## Rh2YZn4 [P4_2/mnm, tetragonal]
r2SCAN results
electrons per atom (filled shells, Y 4d): 2.1
band centre from the Fermi level (filled shells, Y 4d): -2.71 eV
electrons per atom (filled shells, Rh 4d): 8.8
band centre from the Fermi level (filled shells, Rh 4d): -2.24 eV
electrons per atom (filled shells, Zn 3d): 10
band centre from the Fermi level (filled shells, Zn 3d): -7.36 eV

## Cs2CrClBr5 [I4mm], -2.4% biaxial strain in the (001) plane
AM05 results
density of states within about 0.2 eV of the Fermi level: 0.836 states/eV per atom
spin polarisation near the Fermi level: 74.50 %
largest spin moment on one atom: 2.474 μB

## amorphous SbTe
r2SCAN+rVV10 results
remark: a learned potential made the glass
harmonic heat capacity (500 K): 0.198 J/(g K)
harmonic heat capacity (600 K): 0.199 J/(g K)

## P4/nmm PaAs2(001) on Cmc21 SrBi2Ta2O9(100)
r2SCAN+rVV10 results
shortest distance across: 2.04 Å
interface dipole: 2.42 eV

## HfO4Se [Pnma, orthorhombic]
r2SCAN+D4 results
energy above competing phases: 14 meV/atom

## Cu2PdSnSe4 [I-42m]
r2SCAN results
permittivity at 633 nm (ε1): 0.67
permittivity at 633 nm (ε2): 5.2

## chalcopyrite ZnGeAs2 [I-42d], (100) surface
r2SCAN+rVV10 results
surface energy: 0.94 J/m²

## Br6CeLi2Tl [R3, rhombohedral]
r2SCAN+U results
net moment: 0.10 μB per atom

## LaMgNO [P4/mmm, tetragonal]
PBEsol results
elastic constant C44: 83.38 GPa
Poisson's ratio (Hill average): 0.263
longitudinal speed of sound in a polycrystal: 6.444 km/s
transverse speed of sound in a polycrystal: 3.657 km/s
elastic Debye temperature: 490.1 K

## CrCu3Pd4 [P4/mmm, tetragonal]
r2SCAN results
states at the Fermi level: 0.48 per eV per atom

## Ga4Pr9 [I4/m, tetragonal]
r2SCAN results
net moment without 4f moments: 0.00 μB per formula unit

## YScIn [I4mm]
r2SCAN results
mean Bader charge (In): -1.69 e

## ordered Ga0.5Al0.5Sb [I-42d, tetragonal]
HSE06 results
calculated least direct gap: 1.57 eV

## BCoNSc [P4/nmm, tetragonal]
r2SCAN results
field gradient Vzz (N): -0.67 ×10²¹ V/m²
field gradient's asymmetry (N): 0.00
quadrupole coupling size (N): 0.329 MHz
highest NQR line (N): 0.247 MHz

## Au2CuZn4 [R-3m, rhombohedral], (0001) face, 13.6 Å film
BLYP results
work function: 3.86 eV

## CuGeLa3Se7 [P6_3, hexagonal], Vac_Ge, in the growth that favours it most
r2SCAN+rVV10 with HSE06 band edges results
formation energy with Fermi level at valence band top (charge +2): 1.05 eV
formation energy with Fermi level at valence band top (charge +1): 1.60 eV
formation energy with Fermi level at valence band top (charge 0): 2.46 eV
formation energy with Fermi level at valence band top (charge -1): 3.74 eV
formation energy with Fermi level at valence band top (charge -2): 4.32 eV
formation energy with Fermi level at valence band top (charge -4): 7.25 eV

## CoRuSiP [Pmn21]
r2SCAN results
net moment: 0.00 μB per atom

## AsCaGe2P [P2/m, monoclinic]
LDA results
highest zone-centre vibration of the computed cell: 288.6 cm⁻¹
energy of mixing from CaGe2P2 and CaGe2As2 in the R-3m structure: 3.835 meV/atom

## C12H8N2O5 [C2/c, monoclinic]
r2SCAN+rVV10 results
elastic constant (C44): 5.2 GPa
elastic constant (C55): 6.4 GPa
elastic constant (C66): 4.6 GPa
elastic constant (C15): 2.4 GPa
elastic constant (C25): -1.5 GPa
elastic constant (C35): 6.0 GPa

## Mg2HfTiO6 [R3]
PBEsol results
lowest optical phonon at the zone centre (negative if imaginary): 187.2 cm⁻¹
mean electronic relative permittivity: 4.736
long-wavelength refractive index (mean over directions): 2.176
birefringence (extraordinary less ordinary index): -0.052

## Ge6N8Sr [Imm2, orthorhombic]
r2SCAN results
remark: signs depend on the cell's orientation
Pockels coefficient (r23): -2.49 pm/V
Pockels coefficient (r13): -2.42 pm/V
Pockels coefficient (r42): -1.27 pm/V
Pockels coefficient (r33): 0.35 pm/V
Pockels coefficient (r51): 0.10 pm/V

## Li2MgS6Y3 [C2/m, monoclinic], +2.25% shear strain between [001] and [010]
HSEsol results
density of states within about 0.4 eV of the Fermi level: 0.205 states/eV per atom

## Li4O6PdZr [C2, monoclinic]
r2SCAN results
energy above hull: 24 meV/atom
cohesive energy: 4.94 eV/atom
density: 4.64 g/cm³

## δ-NbN(100) on hexagonal BN(0001)
r2SCAN+rVV10 results
shortest distance across: 2.83 Å
interface dipole: 0.799 eV